DFT results

When NdCuSb2 [P4/nmm] is calculated with r²SCAN, the volume of the conventional unit cell (8 atoms) is 192.8 Å³ and the volume per atom is 24.10 Å³.
We ran r²SCAN on NaBF4 [F-43m] and found that its volume of the conventional unit cell is 341.0 Å³ and its number of formula units Z is 4.
When B2 FeCo [Pm-3m] is calculated with r²SCAN, the volume of the conventional unit cell is 22.80 Å³ and the number of formula units Z is 1.
When Zr3Cu4Si4 [Immm] is calculated with r²SCAN, the volume of the conventional unit cell (22 atoms) is 326.5 Å³.
We ran rev-vdW-DF2 on gold(I) chloride [P42/ncm] and found that its volume of the conventional unit cell is 199.1 Å³ and its number of formula units Z is 4.
We ran PBE on ordered RuP0.5Sb0.5 [Pmn21] and found that its volume of the conventional unit cell is 127.3 Å³ and its number of atoms in the cell is 8.
When HfTiN2 [P3m1] is calculated with MACE-MPA-0 (machine-learned potential), the volume of the conventional unit cell is 128.1 Å³, the number of atoms in the cell is 12 and the volume per atom is 10.67 Å³.
We ran r2SCAN+rVV10 on lithium metaarsenite [P21/c] and found that its volume of the conventional unit cell is 420.5 Å³ and its number of atoms in the cell is 32.
We ran r²SCAN on BaMgSbF [P4/nmm] and found that its volume of the conventional unit cell (8 atoms) is 208.3 Å³.
We ran PET-MAD-S 1.6 (machine-learned potential) on ordered KTa0.5Nb0.5O3 [P4/mmm] and found that its volume of the conventional unit cell is 127.8 Å³ and its number of atoms in the cell is 10.
When LiSbTeO6 [P312] is calculated with r2SCAN+rVV10, the volume of the conventional unit cell is 107.4 Å³ and the number of formula units Z is 1.
We ran r²SCAN on Zr2NbAu [P4/mmm] and found that its volume of the conventional unit cell is 79.88 Å³ and its number of atoms in the cell is 4.
We ran PET-MAD-S 1.6 (machine-learned potential) on hcp magnesium and found that its volume of the conventional unit cell (2 atoms) is 45.53 Å³.
When SrCaTi2O6 [P4/mmm] is calculated with r²SCAN, the volume of the conventional unit cell is 116.8 Å³ and the number of formula units Z is 1.
We ran r2SCAN+rVV10 on AsS2 [C2221] and found that its volume of the conventional unit cell (24 atoms) is 637.2 Å³.
When B2PSb [R3m] is calculated with optB86b-vdW, the volume of the conventional unit cell (hexagonal axes, 12 atoms) is 179.2 Å³ and the volume per atom is 14.93 Å³.
When NaLiCuF6 [P-31c] is calculated with SevenNet-l3i5 (machine-learned potential), the volume of the conventional unit cell is 222.5 Å³, the number of atoms in the cell is 18 and the volume per atom is 12.36 Å³.
When stannite copper magnesium tin selenide is calculated with r²SCAN, the volume of the conventional unit cell is 384.2 Å³, the number of atoms in the cell is 16 and the volume per atom is 24.01 Å³.
We ran r2SCAN+U+rVV10 on HgMnWBr7 [C2] and found that its volume of the conventional unit cell is 1212 Å³, its number of atoms in the cell is 40 and its volume per atom is 30.29 Å³.
We ran PBEsol on YCo2SiP [I4mm] and found that its volume of the conventional unit cell (10 atoms) is 137.0 Å³ and its volume per atom is 13.70 Å³.
When HfNi2Si2 [I4/mmm] is calculated with PET-OMAD-S (machine-learned potential), the volume of the conventional unit cell (Z = 2) is 132.6 Å³.
We ran HSE06 on ZrCuGeSi [P4/nmm] and found that its volume of the conventional unit cell is 127.7 Å³, its number of formula units Z is 2 and its volume per atom is 15.96 Å³.
When bismuth sulfide [R-3c] is calculated with PBEsol, the volume of the conventional unit cell (hexagonal axes) is 815.4 Å³ and the number of atoms in the cell is 30.
We ran PBEsol on Ti4Ru3Ag [Pmmm] and found that its volume of the conventional unit cell is 117.6 Å³ and its number of formula units Z is 1.
When NaAgCdSiS2Se2 [P1] is calculated with r2SCAN+D3(BJ), the volume of the conventional unit cell (8 atoms) is 191.2 Å³.
When Y4Cu3Zn [P4/mmm] is calculated with PBEsol, the volume of the conventional unit cell (8 atoms) is 164.0 Å³.
We ran PET-OMat-S (machine-learned potential) on Ta5Ru [C2/m] and found that its volume of the conventional unit cell is 209.0 Å³, its number of formula units Z is 2 and its volume per atom is 17.42 Å³.
When Sc3AlN4 [I4/mmm] is calculated with PBE, the volume of the conventional unit cell is 173.5 Å³ and the number of formula units Z is 2.
When stishovite (SiO2) [P42/mnm] is calculated with HSE06, the volume of the conventional unit cell (Z = 2) is 46.50 Å³.
When Ta5GaSn2 [I4/mcm] is calculated with PBEsol, the volume of the conventional unit cell (Z = 4) is 569.6 Å³.
We ran r²SCAN on Ga24NbB7N32 [P1] and found that its volume of the conventional unit cell is 674.6 Å³ and its number of formula units Z is 1.
When Nd4N2S3 [C2/m] is calculated with PBE, the volume of the conventional unit cell is 434.0 Å³ and the number of formula units Z is 2.